Calculated properties

HfRhSi in Pnma, dilute Cu solute | DFT (r2SCAN) | solution energy of Cu on the Rh site: -0.22 eV | heat of solution of copper on the rhodium sublattice at the solubility limit: 0.00 eV | change in supercell volume on replacing one rhodium atom with copper: -1.5 Å^3 | binding energy E_bind of the Cu–vacancy pair (Cu on the Rh sublattice): 0.00 eV